We ran DFT (r2SCAN) on the (010) face of ZnGaON in Pmc21 and found that its surface energy is 0.76 J/m². We ran r²SCAN+rVV10 on the (110) face of strontium lanthanum phosphide (Sr3LaP3) in P213 (terminated by P over SrLaP2) and found that its computed gap at face is 0.55 eV. We ran r²SCAN with HSE06 band edges on Li vacancy in Li2SrGeS4 in I-42m (in the growth that favours it most) (remark: further charges may be stable) and found that its formation energy with Fermi level at valence band top (charge +3) is 1.02 eV, its formation energy with Fermi level at valence band top (charge +1) is 0.87 eV, its formation energy with Fermi level at valence band top (charge 0) is 1.06 eV and its formation energy with Fermi level at valence band top (charge -1) is 1.74 eV. When titanium vanadium sulfide (Ti4VS8) in C2/m is calculated with DFT (r2SCAN), the field gradient Vzz (V) is 0.30 ×10²¹ V/m², the field gradient's asymmetry (V) is 0.24, the quadrupole coupling size (V) is 0.378 MHz and the highest NQR line (V) is 0.081 MHz. When BeCdSi2P4 in I-4 is calculated with perturbation theory (r²SCAN), the electronic permittivity, as AMSET was given it is 9.4. We ran DFT (r2SCAN) on GdYV2O8 in I-4m2 (at 600 K) and found that its median free path (heat carriers) is 15 nm, its median speed (heat carriers) is 3.2 km/s and its median lifetime (heat carriers) is 4.1 ps. We ran MACE-MPA-0 (machine-learned potential) on intermetallic Ti4W3Al in Pmmm (remark: without LO-TO splitting) and found that its highest zone-center phonon frequency is 287 cm⁻¹. We ran r²SCAN + spin-orbit coupling on C14H11LiO4 in P-1 and found that its valence spin splitting is 0.00 meV, its valence spin splitting coefficient α is 0.00 eV Å, its conduction spin splitting is 0.00 meV and its conduction spin splitting coefficient α is 0.00 eV Å. When Fe2P2O7 in P21/c is calculated with r²SCAN+U, the highest mode slope is 4.4 cm-1/GPa, the highest mode Gruneisen parameter is 0.35, the least Gruneisen parameter of modes from 50 cm-1 is -1.3 and the bulk modulus is 94 GPa. When intermetallic Nb2Co2Pt in P4/mbm is calculated with DFT (r2SCAN), the mean Bader basin volume (Nb) is 12.7 Å³, the mean Bader basin volume (Co) is 12.8 Å³ and the mean Bader basin volume (Pt) is 19.9 Å³. When Pmc21 AlGaN2(100) [wurtzite (11-20)] on P-43m Cu3NbS4(110) is calculated with r²SCAN+rVV10, the work of separation is 0.91 J/m², the shortest distance across is 1.91 Å and the interface dipole is -0.17 eV. When a nanosheet of CuSO4 in P21/m (3-layer-thick film) is calculated with PET-OMat-S+D3(BJ) (machine-learned potential) (remark: not the ground state), the cleavage energy is 0.31 J/m². When Li12Bi3Sb in Imm2 is calculated with DFT-PBEsol, the density is 4.276 g/cm³, the mean distance to the nearest neighbour is 2.720 Å, the lattice constant a is 4.717 Å, the lattice constant b is 16.77 Å, the lattice constant c is 8.169 Å and the mean distance from Bi to its 11 nearest neighbours is 2.925 Å. When strontium calcium oxide (SrCa2O3) in P-3m1 is calculated with DFT (r2SCAN), the density is 4.02 g/cm³, the energy above competing phases is 25 meV/atom and the cohesive energy is 5.53 eV/atom. We ran DFT (r2SCAN) on intermetallic Zr3Pd4Bi4 in P-43m and found that its volume is 24.3 Å³ per atom. We ran DFT (r2SCAN) on intermetallic PrSn2 in Cmmm and found that its root mean square Fermi speed is 0.73 ×10⁶ m/s, its coupling weighted logarithmic mean phonon energy is 9.1 meV, its coupling weighted root mean square phonon energy is 11 meV, its lambda times mean square phonon energy is 57 meV², its phonon energy below which half of lambda lies is 9.5 meV and its highest phonon energy is 20 meV. When a dilute Cu solute in rock-salt ZrC in Fm-3m is calculated with DFT (LDA), the heat of solution of Cu is 1.74 eV, the heat of solution of Cu at saturation is 1.80 eV, the change of volume by one atom of Cu is 9.3 Å³ and the excess of the heat at saturation over that from the element is 0.06 eV. When the point defect Li_i in chromium nitride (Cr5N6) in P63/mcm is calculated with DFT (r2SCAN) (remark: may include the filling of a band), the binding energy of one added Li atom is 1.84 eV and the voltage for one added Li atom is 1.84 V. We ran DFT (r2SCAN) on intermetallic Sr7Au3 in P63mc and found that its mean Bader basin volume (Sr) is 31.1 Å³ and its mean Bader basin volume (Au) is 55.5 Å³. We ran DFT (r2SCAN) on lanthanum copper titanium sulfide (La2CuTiS5) in Cmc21 and found that its computed non-polar reference's band gap is 0.68 eV. We ran DFT (r2SCAN) on Sc3TlC in Pm-3m and found that its bulk modulus is 105 GPa. When AgP3O8 in C2/m is calculated with DFT (r2SCAN), the energy above hull is 42 meV/atom, the cohesive energy is 4.88 eV/atom and the density is 3.83 g/cm³. We ran r²SCAN+rVV10 on palladium ditelluride/tin disulfide monolayer and found that its unrelaxed work of separation is 0.253 J/m², its spacing is 3.359 Å, its work function of the contact is 4.789 eV and its change of vacuum level on adding the sheet is 0.421 eV. When Ta5VCN5 in P3m1 is calculated with DFT-PBEsol, the lowest optical phonon at the zone centre (negative if imaginary) is 70.69 cm⁻¹, the resistivity from phonons at 300 K (in the basal plane) is 16.65 μΩ cm, the resistivity from phonons at 300 K (along c) is 221.2 μΩ cm, the electron-phonon coupling constant λ is 0.198 and the electrons' mean free path at 300 K is 10.66 nm.